First-principles data

Compound & Method & Remark & Result \\
\hline
Bi2Se3(0001) [R-3m]/KDyS2(0001) [R-3m] interface & r2SCAN+rVV10 & - & work of separation 0.290 J/m²; shortest distance across 3.45 Å; interface dipole 2.23 eV \\
TiC(100) [Fm-3m]/PrOBr(001) [P4/nmm] interface & r2SCAN+rVV10 & this method failed a lab check: work of separation & work of separation 0.30 J/m² \\